chromium sulfide (Cr19S30) in P-1, #2
functional: r2SCAN
energy above the convex hull: 31 meV per atom
E_coh per atom: 4.14 eV/atom
D(EF): 0.28 per eV per atom
bare linear specific-heat coefficient γb: 32.3 mJ/(mol K²)
ρ_calc: 3.73 g/cm^3

erbium ruthenium silicide (ErRu2Si2) in I4/mmm, #139
functional: r2SCAN
energy above the convex hull: 0.0 meV per atom
D(EF): 0.42 per eV per atom
bare linear specific-heat coefficient γb: 4.95 mJ/(mol K²)
ρ_calc: 8.68 g/cm^3

strontium cobalt fluoride (SrCoF5) in C2/c, #15
functional: r²SCAN+U
lattice vibrational entropy at 50 K: 21.0 J/(mol K)
lattice vibrational entropy at 100 K: 60.9 J/(mol K)
lattice vibrational entropy at 200 K: 135.1 J/(mol K)
lattice vibrational entropy at 298 K: 191.1 J/(mol K)
lattice vibrational entropy at 600 K: 303.1 J/(mol K)
lattice vibrational entropy at 1000 K: 389.9 J/(mol K)

WPt2Co in Cmcm
functional: PBEsol+DMFT
coefficient of the T-linear term in the electronic heat capacity: 16.096 mJ/(mol K²)

hafnium tungsten molybdenum silicide (HfW2MoSi4) in Pm, #6
functional: PBEsol+DMFT
coefficient of the T-linear term in the electronic heat capacity: 8.048 mJ/(mol K²)

Fe3Ni3Ir2 intermetallic in Immm, #71
functional: r2SCAN
energy above the convex hull: 106 meV per atom
E_coh per atom: 5.33 eV/atom
D(EF): 0.92 per eV per atom
bare linear specific-heat coefficient γb: 17.28 mJ/(mol K²)
ρ_calc: 12.47 g/cm^3
formation energy with SOC: -0.063 eV/atom

Ta2Pd3 intermetallic in I4/mmm, #139
functional: r2SCAN
energy above the convex hull: 110 meV per atom
E_coh per atom: 5.96 eV/atom
D(EF): 0.59 per eV per atom
bare linear specific-heat coefficient γb: 7.00 mJ/(mol K²)
ρ_calc: 14.26 g/cm^3
formation energy with SOC: -0.310 eV/atom

cesium silver copper bromide (Cs2AgCu2Br6) in C2/m, #12
functional: r²SCAN+rVV10
energy above the convex hull: 24 meV per atom
E_coh per atom: 3.00 eV/atom
D(EF): 0.27 per eV per atom
bare linear specific-heat coefficient γb: 7.0 mJ/(mol K²)
ρ_calc: 4.77 g/cm^3